Simulation summary

## BaRuZnP (barium ruthenium zinc phosphide) in P4/nmm
r2SCAN results
Ba 5p PDOS per atom integrated over occupied states: 6.0
DOS-weighted average of E − EF over occupied Ba 5p states: -14.11 eV
Ru 4d PDOS per atom integrated over occupied states: 7.6
DOS-weighted average of E − EF over occupied Ru 4d states: -2.87 eV
Zn 3d PDOS per atom integrated over occupied states: 10
DOS-weighted average of E − EF over occupied Zn 3d states: -7.20 eV

## intermetallic ThMg2Ni9 in R-3m
r2SCAN results
E_form: -0.26 eV/atom

## ZrTaSb in I4/mmm
r2SCAN results
density: 10.35 g/cm3
formation energy with respect to competing phases: 16 meV per atom
cohesive energy (E_coh): 5.91 eV/atom
DOS at the Fermi level: 0.46 per eV per atom

## ScMgRuPd in P4mm
r2SCAN results
Vzz(Sc): 0.84 ×10²¹ V/m²
asymmetry parameter η of the Sc EFG tensor: 0.00
magnitude of the Sc quadrupole coupling constant: 4.49 MHz
highest nuclear quadrupole resonance frequency of scandium: 0.963 MHz
Vzz(Mg): 0.19 ×10²¹ V/m²
asymmetry parameter η of the Mg EFG tensor: 0.00